DFT-r2SCAN gives Au2GeSb (space group No. 166) an ab-plane ρ × λ of 7.753 10⁻¹⁶ Ω m² and a c-axis resistivity–mean free path product of 8.640 10⁻¹⁶ Ω m².

DFT-PBEsol predicts that CaLa2SnO6 (space group No. 148) has an E_f of -2.9 eV/atom.

HSE06 + spin-orbit coupling gives a SiGe (Ge fraction 0.15625)/SiGe (Ge fraction 0.40625) heterostructure, (001) orientation, at the in-plane lattice constant of Si a conduction band discontinuity ΔEc (positive if higher in the second layer) of 0.094 eV, a valence band discontinuity ΔEv (positive if higher in the first layer) of -0.264 eV, a calculated energy gap of the first layer of 1.001 eV and a calculated energy gap of the second layer of 0.831 eV.

DFT-r2SCAN predicts that Sc2V3Si4 (space group No. 14) has a mean Sc Bader volume of 10.6 Å3, a mean V Bader volume of 11.3 Å3 and a mean Si Bader volume of 19.6 Å3.